First-principles data

Task: estimate the r2SCAN result for Ge2 La1 Pt1 in Cmcm, #63.
Answer: plasma energy 4.4 eV, root mean square Fermi speed 0.67 ×10⁶ m/s, coupling weighted logarithmic mean phonon energy 11 meV, coupling weighted root mean square phonon energy 14 meV, lambda times mean square phonon energy 97 meV² and phonon energy below which half of lambda lies 11 meV